Calculated properties

Task: estimate the spin-polarised G0W0@r2SCAN result for orthorhombic VO in #59 (start: r²SCAN).
Answer: energy of the lowest unoccupied d state above the CBM (G0W0 from r2SCAN) 0.12 eV